GGA-PBEsol gives Zr2TiNbN4 in P4mm a unit cell volume of 87.37 Å³, a number of formula units Z of 1 and a volume per atom of 10.92 Å³.
MACE-MPA-0 (machine-learned potential) gives HfNbN2 in Imma a unit cell volume (32 atoms) of 363.6 Å³.
HSE06 predicts that PtPdNi4 in F-43m (remark: doubtful: the run may have ended in a false, metastable or unconverged electronic or spin state) has a unit cell volume (Z = 4) of 297.4 Å³.
r2SCAN+rVV10 gives TlBa6Te2I3 in C2/m a unit cell volume (Z = 2) of 1062 Å³ and a volume per atom of 44.27 Å³.
r²SCAN predicts that V3WIr4 in Imm2 has a unit cell volume (Z = 2) of 223.9 Å³.
r2SCANh+SOC gives CaZrP2O8 in P-3m1 a unit cell volume (Z = 1) of 157.4 Å³.
PET-OMat-S (machine-learned potential) gives NbMo2SiN2 in P4mm a unit cell volume (Z = 1) of 74.34 Å³ and a volume per atom of 12.39 Å³.
HSE06 gives Fe6AlIn3Si6 in P1 a unit cell volume of 209.6 Å³, a number of atoms in the cell of 16 and a volume per atom of 13.10 Å³.
r2SCAN+rVV10 predicts that Li5In2Te in P3m1 has a unit cell volume of 165.7 Å³ and a number of formula units Z of 1.
r²SCAN predicts that HfTi3W2Al2 in Pn-3m has a unit cell volume of 265.8 Å³ and a number of formula units Z of 2.
r2SCAN+rVV10 predicts that anti-ThCr2Si2-type La2BiO2 has a unit cell volume (10 atoms) of 233.1 Å³.
r²SCAN predicts that Ga4TiO8 in C2/m has a unit cell volume of 290.1 Å³, a number of formula units Z of 2 and a volume per atom of 11.16 Å³.
GGA-PBEsol gives InGa5As6 in P31m a unit cell volume (Z = 1) of 282.1 Å³ and a volume per atom of 23.51 Å³.
r2SCAN+rVV10 gives TaMoS4 in Pm a unit cell volume (6 atoms) of 112.0 Å³ and a volume per atom of 18.66 Å³.
PBE+rVV10L predicts that KLaHf2O6 in P4/mmm has a unit cell volume of 138.9 Å³, a number of formula units Z of 1 and a volume per atom of 13.89 Å³.
GFN1-xTB (tight binding) gives rock-salt AgCl in Fm-3m a unit cell volume (Z = 4) of 173.7 Å³.
PBE+U predicts that Eu4IrCd in F-43m has a unit cell volume (96 atoms) of 3138 Å³ and a volume per atom of 32.69 Å³.
LDA predicts that SbNbSe4 in P-6m2 has a unit cell volume of 138.1 Å³ and a number of atoms in the cell of 6.
HSE06 gives Cs2LiRhF6 in Fm-3m a unit cell volume of 638.5 Å³ and a number of atoms in the cell of 40.
r²SCAN predicts that Zn13Sb10 in C2 has a unit cell volume (Z = 2) of 1079 Å³.
rVV10 gives arsenic selenide in P-3m1 a unit cell volume of 123.2 Å³, a number of atoms in the cell of 5 and a volume per atom of 24.63 Å³.
r2SCAN+rVV10 gives Ta3W2 in I4/mmm a unit cell volume (Z = 2) of 169.1 Å³.
GGA-PBEsol predicts that GeSn6C in Amm2 has a unit cell volume (Z = 2) of 446.3 Å³.
r²SCAN gives Mn5Fe6Si in Immm a unit cell volume of 272.7 Å³, a number of formula units Z of 2 and a volume per atom of 11.36 Å³.
GGA-PBEsol predicts that MgPd2In in P4/mmm has a unit cell volume of 65.41 Å³ and a number of formula units Z of 1.
LDA gives LaRuGe3 in I4mm a unit cell volume (Z = 2) of 190.4 Å³.
GGA-PBEsol gives CsRb2BiO4 in I-42m a unit cell volume (16 atoms) of 391.6 Å³.
r²SCAN predicts that YRhGe3 in P2/m has a unit cell volume of 192.9 Å³ and a number of formula units Z of 2.
PET-OMAD-S (machine-learned potential) gives lanthanum disulfide in C2/m a unit cell volume (12 atoms) of 302.5 Å³.
LDA gives SrLa in P-6m2 a unit cell volume (Z = 1) of 78.10 Å³.
r²SCAN predicts that Ba2La2AsP in Imma has a unit cell volume of 784.0 Å³ and a number of formula units Z of 4.
PET-OMat-S (machine-learned potential) predicts that InGa2P3 in P3m1 has a unit cell volume (6 atoms) of 136.2 Å³ and a volume per atom of 22.70 Å³.